{"formula": "Ag2ZnSiTe4", "sg": "I-4, no. 82", "case": "Sb_Te center, 1/20 substitution", "xc": "DFT (r2SCAN)", "lattice constant a [Å]": 6.332, "lattice constant c [Å]": 11.90, "mean distance from the doped site to its 4 nearest neighbours [Å]": 2.640, "change in volume per atom [%]": -0.196}
{"formula": "Sc2IrCu", "sg": "P4/mmm, no. 123", "xc": "DFT (r2SCAN)", "electrons per atom (filled shells, Sc 3d)": 1.9, "band centre from the Fermi level (filled shells, Sc 3d) [eV]": -2.52, "electrons per atom (filled shells, Ir 5d)": 8.1, "band centre from the Fermi level (filled shells, Ir 5d) [eV]": -3.16, "electrons per atom (filled shells, Cu 3d)": 9.7, "band centre from the Fermi level (filled shells, Cu 3d) [eV]": -3.30}
{"formula": "V4S3O3", "sg": "C2, no. 5", "xc": "PBEsol+SOC", "density of states within about 0.2 eV of the Fermi level [states/eV per atom]": 0.734, "largest spin moment on one atom [μB]": 1.859, "largest orbital moment on one atom, in size [μB]": 0.040}
{"formula": "vacancy-ordered double perovskite rubidium hexabromotellurate", "xc": "r2SCAN+rVV10", "energy above hull [meV/atom]": 0.0, "cohesive energy [eV/atom]": 2.64, "density [g/cm³]": 4.22, "formation energy with spin-orbit coupling [eV/atom]": -1.179}
{"formula": "CsLiCu2Br4", "sg": "I222, no. 23", "case": "ε_[100] = -1%, uniaxial", "xc": "MACE-MPA-0+D3(BJ) (machine-learned potential)", "volume [Å³/atom]": 31.3}
{"formula": "Ba2InO3F", "sg": "P4/nmm, no. 129", "case": "Sn_In center, at the defect's most favorable μ limit", "xc": "r2SCAN with HSE06 band edges", "formation energy with Fermi level in mid gap [eV]": -0.02}
{"formula": "Y3Pd4Ge4", "sg": "Immm, no. 71", "xc": "DFT (r2SCAN)", "permittivity at 633 nm (ε1)": 7.4, "permittivity at 633 nm (ε2)": 17}
{"formula": "ZrPN3", "sg": "C2/c, no. 15", "xc": "DFT (r2SCAN)", "elastic constant (C11) [GPa]": 383, "elastic constant (C12) [GPa]": 115, "elastic constant (C13) [GPa]": 108, "elastic constant (C22) [GPa]": 291, "elastic constant (C23) [GPa]": 154, "elastic constant (C33) [GPa]": 430}
{"formula": "Rb4Th2(P2Se6)3", "sg": "P-1", "case": "Sb on Se's site, site 2i at 0.11 0.27 0.83", "xc": "r2SCAN+rVV10 with HSE06 band edges", "emission width at 300 K (hole capture at charge -1) [eV]": 0.32}
{"formula": "Ni2NbGa", "sg": "P6_3/mmc, no. 194", "xc": "DFT (r2SCAN)", "reflectance (450 nm) [%]": 55, "reflectance (550 nm) [%]": 60, "reflectance (633 nm) [%]": 58, "reflectance (650 nm) [%]": 57}
{"formula": "AgAu8Ge2", "sg": "C2/m, no. 12", "xc": "DFT (r2SCAN)", "permittivity at 633 nm (ε1)": -16, "permittivity at 633 nm (ε2)": 16}
{"formula": "HgZn2Se3", "sg": "Cc, no. 9", "xc": "strained cells' stresses (r2SCAN)", "longitudinal modulus, as AMSET was given it [GPa]": 91}
{"formula": "Ag2AuIn", "sg": "R3m", "case": "on the lattice of Ag2ZnIn", "xc": "PBEsol+D3", "density of states within about 0.2 eV of the Fermi level [states/eV per atom]": 0.324}
{"formula": "marcasite-type ruthenium diantimonide", "xc": "HSE06 + spin-orbit coupling", "undoped Seebeck coefficient (300 K) [μV/K]": 219, "undoped Seebeck coefficient (600 K) [μV/K]": 162, "undoped Seebeck coefficient (900 K) [μV/K]": 140}
{"formula": "SmRhSn", "sg": "P-62m, no. 189", "case": "(10-10) surface plane", "xc": "DFT (r2SCAN)", "surface energy [J/m2]": 1.32}
{"formula": "TlPuTiCl6", "sg": "C2/c, no. 15", "xc": "hybrid DFT (HSE06)", "sizes of the largest moments within atomic spheres (Pu) [μB]": 4.75, "sizes of the largest moments within atomic spheres (Ti) [μB]": 1.52}